Simulation summary

| crystal | method | remark | result |
|---|---|---|---|
| Fm-3m BaF2(110) on P42/nmc HfO2(100) | r2SCAN+rVV10 with HSE06 band edges | - | valence-band offset (BaF<sub>2</sub> minus HfO<sub>2</sub>) -1.98 eV; conduction-band offset (BaF<sub>2</sub> minus HfO<sub>2</sub>) 0.546 eV |
| AgAlO<sub>2</sub>(11-20)/SrCaSi(101) stack | r2SCAN+rVV10 with HSE06 band edges | - | valence-band offset (AgAlO<sub>2</sub> minus SrCaSi) -2.17 eV; conduction-band offset (AgAlO<sub>2</sub> minus SrCaSi) -0.13 eV |
| LiCl(100)/ScNiSb(110) stack | r2SCAN+rVV10 with HSE06 band edges | - | valence-band offset (LiCl minus ScNiSb) -5.10 eV; conduction-band offset (LiCl minus ScNiSb) 2.43 eV |
| I-42d AgAlTe2(110) on F-43m ZnTe(110) | r2SCAN+rVV10 with HSE06 band edges | - | valence-band offset (AgAlTe<sub>2</sub> minus ZnTe) -0.0142 eV; conduction-band offset (AgAlTe<sub>2</sub> minus ZnTe) -0.0860 eV |
| CdTe(100)/MgO(100) stack | r2SCAN+rVV10 with HSE06 band edges | - | valence-band offset (CdTe minus MgO) 2.44 eV; conduction-band offset (CdTe minus MgO) -2.96 eV |
| NaF(100)/Si(111) stack | r2SCAN+rVV10 with HSE06 band edges | - | valence-band offset (NaF minus Si) -5.85 eV; conduction-band offset (NaF minus Si) 1.87 eV |
| KCl(100)/hexagonal BN(0001) stack | r2SCAN+rVV10 with HSE06 band edges | - | valence-band offset (KCl minus BN) -0.360 eV; conduction-band offset (KCl minus BN) 0.717 eV |
| PbF<sub>2</sub>(111)/Ba<sub>2</sub>ZnAs<sub>2</sub>(010) stack | r2SCAN+rVV10 with HSE06 band edges | - | valence-band offset (PbF<sub>2</sub> minus Ba<sub>2</sub>ZnAs<sub>2</sub>) -3.48 eV |
| Pnma Sb2Se3(101) on P4/nmm LaOCl(001) | r2SCAN+rVV10 with HSE06 band edges | - | valence-band offset (Sb<sub>2</sub>Se<sub>3</sub> minus LaOCl) 1.72 eV; conduction-band offset (Sb<sub>2</sub>Se<sub>3</sub> minus LaOCl) -2.54 eV |
| Immm Sr2PdO3(001) on Fm-3m CaF2(110) | r2SCAN+rVV10 with HSE06 band edges | - | valence-band offset (Sr<sub>2</sub>PdO<sub>3</sub> minus CaF<sub>2</sub>) 4.40 eV; conduction-band offset (Sr<sub>2</sub>PdO<sub>3</sub> minus CaF<sub>2</sub>) -3.07 eV |
| HfSe<sub>3</sub>(001)/LaOBr(001) stack | r2SCAN+rVV10 with HSE06 band edges | - | valence-band offset (HfSe<sub>3</sub> minus LaOBr) 1.99 eV; conduction-band offset (HfSe<sub>3</sub> minus LaOBr) -2.21 eV |
| InGaSb<sub>2</sub>(100) [zincblende (110)]/HgCdTe<sub>2</sub>(112) [zincblende (110)] stack, coincidence cell 4 | r2SCAN+rVV10 with dielectric-dependent hybrid r2SCAN band edges | not checked against measurements | valence-band offset (InGaSb<sub>2</sub> minus HgCdTe<sub>2</sub>) 0.48 eV; conduction-band offset (InGaSb<sub>2</sub> minus HgCdTe<sub>2</sub>) 0.03 eV |